First-principles data

With r2SCAN, we obtain for Ba2Cu (C2/m) a formation energy relative to the convex hull of 56 meV per atom, a cohesive energy of the solid of 2.63 eV per atom, a total DOS at the Fermi energy of 0.93 per eV per atom, a γ<sub>band</sub> of 6.57 mJ/(mol K²) and a ρ of 4.32 g/cc. Calculations on CaSO4 (Pmn21) with a learned potential, harmonic, on a structure that the potential relaxed and DFT didn't yield a MLIP ratio of the top to the bottom of the first phonon gap (1 if gapless) of 1.14, an E<sub>ZP</sub> (ML potential) of 92.1 meV per atom and a S<sub>vib</sub> (298 K, MLIP) of 113.4 J/(mol K). In experiments on CaSO4 (orthorhombic, Cmcm), the standard entropy is 107 J/(mol K). Calculations on an orthorhombic HfN<sub>2</sub>Ti<sub>2</sub>(1 0 0) slab (No. 71) (t<sub>film</sub> = 4.6 Å) with PBEsol+DMFT yield a coefficient of the T-linear term in the electronic heat capacity of 9.605 mJ/(mol K²). With r2SCAN, we obtain for tetragonal As<sub>2</sub>BaMg<sub>2</sub> (No. 139) a lowest zone-center optical phonon frequency (negative if imaginary) of 51.17 cm-1, a coefficient of linear expansion at 300 K averaged over the three principal axes of 17.02 ×10⁻⁶ K⁻¹, a basal-plane linear expansion coefficient α<sub>⊥</sub> at 300 K of 15.71 ×10⁻⁶ K⁻¹, a CTE ∥ c at 300 K of 19.64 ×10⁻⁶ K⁻¹, a Grüneisen parameter at 300 K of 1.514 and an isobaric heat capacity at 300 K of 119.30 J/(mol K). With r2SCAN, we obtain for tetragonal B<sub>2</sub>GaRu<sub>5</sub>Ta<sub>2</sub> (No. 127) a formation energy relative to the convex hull of 0.0 meV per atom, a cohesive energy of the solid of 6.85 eV per atom, a total DOS at the Fermi energy of 0.35 per eV per atom, a γ<sub>band</sub> of 8.2 mJ/(mol K²), a ρ of 12.51 g/cc and a DFT+SOC formation energy of -0.592 eV per atom. Calculations on tetragonal Ga<sub>3</sub>La<sub>2</sub>Pd<sub>4</sub>Sc (No. 115) with r2SCAN yield a formation energy relative to the convex hull of 31 meV per atom, a cohesive energy of the solid of 4.55 eV per atom, a total DOS at the Fermi energy of 0.65 per eV per atom, a γ<sub>band</sub> of 15.4 mJ/(mol K²) and a ρ of 7.86 g/cc. With r2SCAN, harmonic, at constant volume, we obtain for rhombohedral LiSbF<sub>6</sub> (lithium hexafluoroantimonate) (No. 148) a constant-volume heat capacity at 298 K (r2SCAN, harmonic approximation) of 160.0 J/(mol K). Calculations on monoclinic NbNiSi<sub>2</sub>Zr (No. 12) with r2SCAN yield a formation energy relative to the convex hull of 43 meV per atom, a cohesive energy of the solid of 6.07 eV per atom, a total DOS at the Fermi energy of 0.48 per eV per atom, a γ<sub>band</sub> of 5.65 mJ/(mol K²) and a ρ of 6.60 g/cc. With r2SCAN, we obtain for Ni3Sn4 with Cu on 3 of 9 Ni sites and Al on 6 of 12 Sn sites (remark: it fails the test of stability) a relative volume change upon formation from the pure elements of -5.11 %, an enthalpy of formation of -0.241 eV/atom and a ΔE vs. competing phases of 0.16 eV/atom. With PBEsol+DMFT, we obtain for tetragonal CInTi<sub>2</sub>Y (No. 123) a coefficient of the T-linear term in the electronic heat capacity of 13.385 mJ/(mol K²). With PBEsol+DMFT, we obtain for TiZrCN (R3m) (-0.8% uniaxial strain along [1-100]) a coefficient of the T-linear term in the electronic heat capacity of 3.172 mJ/(mol K²). With PBEsol+DMFT, we obtain for trigonal C<sub>4</sub>TaTi<sub>2</sub>V<sub>3</sub> (No. 164) (external pressure of 8 GPa) a coefficient of the T-linear term in the electronic heat capacity of 20.96 mJ/(mol K²). With r2SCAN, we obtain for Sc3Zr3IrTe2 (P-62m) a formation energy relative to the convex hull of 21 meV per atom, a cohesive energy of the solid of 5.39 eV per atom, a total DOS at the Fermi energy of 0.68 per eV per atom, a γ<sub>band</sub> of 14.49 mJ/(mol K²), a ρ of 7.15 g/cc and a DFT+SOC formation energy of -0.851 eV per atom. With r2SCAN, we obtain for Ruddlesden–Popper Li<sub>2</sub>O<sub>7</sub>SrTa<sub>2</sub> (No. 63) a constant-volume heat capacity at 50 K of 35 J/(mol K), a constant-volume heat capacity at 100 K of 98 J/(mol K), a constant-volume heat capacity at 200 K of 188 J/(mol K), a constant-volume heat capacity at 298 K of 233 J/(mol K), a constant-volume heat capacity at 600 K of 278 J/(mol K) and a constant-volume heat capacity at 1000 K of 292 J/(mol K). Calculations on Pd2PtAs (Cmcm) with r2SCAN yield a formation energy relative to the convex hull of 65 meV per atom, a cohesive energy of the solid of 4.45 eV per atom, a total DOS at the Fermi energy of 0.37 per eV per atom, a γ<sub>band</sub> of 3.48 mJ/(mol K²), a ρ of 12.88 g/cc and a DFT+SOC formation energy of -0.238 eV per atom. With r2SCAN, we obtain for tetragonal Ga<sub>2</sub>NiPtSr (No. 129) a formation energy relative to the convex hull of 28 meV per atom, a cohesive energy of the solid of 4.25 eV per atom, a total DOS at the Fermi energy of 0.50 per eV per atom, a γ<sub>band</sub> of 5.85 mJ/(mol K²), a ρ of 8.52 g/cc and a DFT+SOC formation energy of -0.674 eV per atom. Calculations on β-Bi<sub>2</sub>Pd with r2SCAN+rVV10 yield a constant-volume heat capacity at 50 K of 53.1 J/(mol K), a constant-volume heat capacity at 100 K of 68.1 J/(mol K), a constant-volume heat capacity at 200 K of 72.9 J/(mol K), a constant-volume heat capacity at 298 K of 74.1 J/(mol K), a constant-volume heat capacity at 600 K of 74.7 J/(mol K) and a constant-volume heat capacity at 1000 K of 74.7 J/(mol K). With r2SCAN, we obtain for tetragonal Ir<sub>3</sub>PdSi<sub>4</sub>Sr<sub>2</sub> (No. 115) a formation energy relative to the convex hull of 84 meV per atom, a cohesive energy of the solid of 5.60 eV per atom, a total DOS at the Fermi energy of 0.59 per eV per atom, a γ<sub>band</sub> of 14.0 mJ/(mol K²), a ρ of 9.05 g/cc and a DFT+SOC formation energy of -0.818 eV per atom. Calculations on Y4C2Te (Cmcm) with r2SCAN yield a formation energy relative to the convex hull of 26 meV per atom, a cohesive energy of the solid of 5.64 eV per atom, a total DOS at the Fermi energy of 0.35 per eV per atom, a γ<sub>band</sub> of 5.81 mJ/(mol K²), a ρ of 5.57 g/cc and a DFT+SOC formation energy of -0.782 eV per atom. Calculations on tetragonal Al<sub>4</sub>Cr (No. 87) with PBEsol+DMFT yield a coefficient of the T-linear term in the electronic heat capacity of 13.585 mJ/(mol K²). Calculations on tetragonal Co<sub>9</sub>GdSi<sub>2</sub> (No. 141) with r2SCAN yield a formation energy relative to the convex hull of 91 meV per atom, a cohesive energy of the solid of 4.87 eV per atom, a total DOS at the Fermi energy of 0.71 per eV per atom, a γ<sub>band</sub> of 20.0 mJ/(mol K²) and a ρ of 8.39 g/cc. With r2SCAN, we obtain for trigonal Hf<sub>3</sub>In<sub>2</sub>Pd<sub>4</sub> (No. 164) a formation energy relative to the convex hull of 82 meV per atom, a cohesive energy of the solid of 5.10 eV per atom, a total DOS at the Fermi energy of 0.41 per eV per atom, a γ<sub>band</sub> of 8.73 mJ/(mol K²), a ρ of 12.19 g/cc and a DFT+SOC formation energy of -0.623 eV per atom. Calculations on monoclinic O<sub>12</sub>Si<sub>3</sub>W<sub>2</sub> (No. 15) with a learned potential, harmonic, on a structure that the potential relaxed and DFT didn't yield a MLIP ratio of the top to the bottom of the first phonon gap (1 if gapless) of 1.03, an E<sub>ZP</sub> (ML potential) of 93.4 meV per atom and a S<sub>vib</sub> (298 K, MLIP) of 260 J/(mol K). Calculations on defect chalcopyrite Al<sub>2</sub>HgTe<sub>4</sub> with r2SCAN+rVV10 yield a S<sub>vib</sub>(50 K) of 59.5 J/(mol K), a S<sub>vib</sub>(100 K) of 128.8 J/(mol K), a S<sub>vib</sub>(200 K) of 224.7 J/(mol K), a S<sub>vib</sub>(298 K) of 289.1 J/(mol K), a S<sub>vib</sub>(600 K) of 406.7 J/(mol K) and a S<sub>vib</sub>(1000 K) of 494.9 J/(mol K). With r2SCAN, we obtain for hexagonal AlScTi (No. 194) a formation energy relative to the convex hull of 61 meV per atom, a cohesive energy of the solid of 4.40 eV per atom, a total DOS at the Fermi energy of 0.44 per eV per atom, a γ<sub>band</sub> of 3.09 mJ/(mol K²) and a ρ of 3.50 g/cc. Calculations on Nb2Ni (Fmmm) with r2SCAN, quasi-harmonic to first order, at constant pressure, with the electrons' part, if any yield a r2SCAN isobaric heat capacity at 300 K of 73.2 J/(mol K). With r2SCAN, we obtain for AuSn:Ag,Ga (4 Ag_Au per 10 Au sites, 1 Ga_Sn per 10 Sn sites) a relative volume change upon formation from the pure elements of 2.45 %, an enthalpy of formation of -0.1175 eV/atom and a ΔE vs. competing phases of 0.0279 eV/atom. With r2SCAN, we obtain for tetragonal Ag<sub>8</sub>BaIn<sub>4</sub> (No. 139) a formation energy relative to the convex hull of 93 meV per atom, a cohesive energy of the solid of 2.77 eV per atom, a total DOS at the Fermi energy of 0.34 per eV per atom, a γ<sub>band</sub> of 10.5 mJ/(mol K²) and a ρ of 8.68 g/cc. With r2SCAN, we obtain for Mg2MnAl3 (Cmcm) a formation energy relative to the convex hull of 0.0 meV per atom, a cohesive energy of the solid of 3.05 eV per atom, a total DOS at the Fermi energy of 0.30 per eV per atom, a γ<sub>band</sub> of 4.20 mJ/(mol K²) and a ρ of 2.97 g/cc. With r2SCAN, we obtain for orthorhombic GeRa<sub>2</sub> (No. 62) a formation energy relative to the convex hull of 0.0 meV per atom, a cohesive energy of the solid of 2.74 eV per atom, a total DOS at the Fermi energy of 0.007 per eV per atom, a γ<sub>band</sub> of 0.048 mJ/(mol K²), a ρ of 6.74 g/cc and a DFT+SOC formation energy of -0.479 eV per atom. With r2SCAN, we obtain for tetragonal Ba<sub>2</sub>Cu<sub>3</sub>O<sub>6</sub>Sr (No. 123) a formation energy relative to the convex hull of 33 meV per atom, a cohesive energy of the solid of 4.74 eV per atom, a total DOS at the Fermi energy of 0.43 per eV per atom, a γ<sub>band</sub> of 12.2 mJ/(mol K²) and a ρ of 5.85 g/cc. With r2SCAN, we obtain for tetragonal Fe<sub>3</sub>MnN<sub>4</sub> (No. 121) a formation energy relative to the convex hull of 44 meV per atom, a cohesive energy of the solid of 4.76 eV per atom, a total DOS at the Fermi energy of 0.33 per eV per atom, a γ<sub>band</sub> of 6.16 mJ/(mol K²) and a ρ of 5.32 g/cc.